formula & symmetry & system & method & remark & result \\
\hline
B4 zinc oxide & - & B dopant on a Zn site & r²SCAN with HSE06 band edges & further charges may be stable & (+/0) defect level below the bottom of the conduction band 0.03 eV \\
Sr3BN3 & P4/mmm, tetragonal & O dopant on a N site, site 1c at 0.5 0.5 0 & r²SCAN with HSE06 band edges & further charges may be stable & (+/0) defect level below the bottom of the conduction band 0.01 eV \\
monoclinic zirconia & - & B dopant on an O site, site 4e at 0.43 0.17 0.66 & r²SCAN with HSE06 band edges & further charges may be stable & (−/3−) defect level below the bottom of the conduction band 0.64 eV \\
RuPS & P21/c, monoclinic & S vacancy defect & DD-RSH-CAM & - & (2+/+) defect level below the bottom of the conduction band 0.91 eV; (+/0) defect level above the top of the valence band 0.44 eV; (+/0) defect level below the bottom of the conduction band 0.61 eV; (0/−) defect level above the top of the valence band 0.71 eV; (0/−) defect level below the bottom of the conduction band 0.34 eV \\
AgMg2GaS4 & I-42m, tetragonal & Mn dopant on a Mg site & r²SCAN with HSE06 band edges & - & (+/0) defect level below the bottom of the conduction band 2.80 eV \\
YWN3 & C2/c, monoclinic & Mg dopant on an Y site, site 4e at 0 0.09 0.25 & DFT-HSE06 & - & (+/0) defect level below the bottom of the conduction band 3.03 eV; (0/−) defect level below the bottom of the conduction band 3.03 eV \\
BaCa2Si3O9 & P-1 & Co on Ca's site, site 2i at 0.27 0.22 0.49 & r²SCAN with HSE06 band edges & - & (2+/+) defect level below the bottom of the conduction band 6.39 eV; (+/0) defect level above the top of the valence band 1.70 eV; (+/0) defect level below the bottom of the conduction band 4.81 eV; (0/−) defect level above the top of the valence band 4.92 eV; (0/−) defect level below the bottom of the conduction band 1.59 eV \\
Ca3HfZr2N6 & C2/m, monoclinic & Pr dopant on a Ca site, site 2a at 0 0 0 & r²SCAN with HSE06 band edges & further charges may be stable; 4f levels left out & (+/0) defect level below the bottom of the conduction band 0.00 eV \\
rutile tin dioxide & - & Ni dopant on a Sn site & r²SCAN with HSE06 band edges & - & (2+/0) defect level below the bottom of the conduction band 2.62 eV; (0/−) defect level above the top of the valence band 1.98 eV; (0/−) defect level below the bottom of the conduction band 0.86 eV; (−/2−) defect level above the top of the valence band 2.47 eV; (−/2−) defect level below the bottom of the conduction band 0.37 eV \\
zinc sulfide & P3m1, trigonal & Pm dopant on a Zn site, site 1b at 1/3 2/3 0.38 & DFT-HSE06 & further charges may be stable; 4f levels left out & (+/0) defect level below the bottom of the conduction band 0.04 eV \\
Ba2OTe & P4/nmm & Tm on Ba's site, site 2a at 0.75 0.25 0 & r²SCAN+rVV10 with HSE06 band edges & 4f levels left out & (+/0) defect level below the bottom of the conduction band 0.02 eV \\
Y3ScO6 & Cmc21 & interstitial Y & r²SCAN with HSE06 band edges & further charges may be stable & (3+/2+) defect level below the bottom of the conduction band 1.48 eV; (2+/+) defect level above the top of the valence band 4.60 eV; (2+/+) defect level below the bottom of the conduction band 0.79 eV \\
Ca2TiSnSi2O10 & P-1, triclinic & Sn vacancy defect & DFT-HSE06 & - & (4+/3+) defect level below the bottom of the conduction band 4.49 eV; (3+/2+) defect level above the top of the valence band 1.12 eV; (3+/2+) defect level below the bottom of the conduction band 3.93 eV; (2+/+) defect level above the top of the valence band 1.46 eV; (2+/+) defect level below the bottom of the conduction band 3.59 eV \\
Mg6SnO8 & Fm-3m, cubic & Mg vacancy defect & DFT-HSE06 & The perfect crystal gains by a distortion that a defect or a carrier set off in another calculation, so it is probably unstable at 0 K, and these numbers are for the undistorted form & (2+/+) defect level below the bottom of the conduction band 5.38 eV; (+/−) defect level above the top of the valence band 0.81 eV; (+/−) defect level below the bottom of the conduction band 4.76 eV; (−/2−) defect level above the top of the valence band 1.19 eV; (−/2−) defect level below the bottom of the conduction band 4.38 eV \\
Sm2Ti2O5S2 & I4/mmm, tetragonal & Zr dopant on a Sm site & r²SCAN with HSE06 band edges & 4f levels left out & (+/0) defect level below the bottom of the conduction band 0.01 eV \\